Calculated properties

* Bi3La4Ba2N2 in I4/mmm, tetragonal: r2SCAN+rVV10 ε″ (interband, 3 eV) 11, ε″ (interband, 5 eV) 9.1
* Fe9NbTa2 in R-3m, rhombohedral, neutral tantalum monovacancy (V_Ta), 36-atom cell: GGA-PBEsol mean density of states in a window of roughly ±0.4 eV centred on E_F 1.189 states/eV per atom, degree of spin polarisation around E_F -6.71 %, total spin magnetic moment of the cell 28.08 μB, max. atomic spin moment m_s 1.535 μB